Calculated properties

Formula	Symmetry	Method	Remark	Formation energy referenced to the P-6m2 phases of ScTiNi4Al2 and ScTiNi4Ga2 [meV per atom]
monoclinic ordered ScTiNi4Al1.5Ga0.5	Cm, monoclinic	hybrid DFT (HSE06)	doubtful: it includes the strain energy of another functional's geometry	-0.772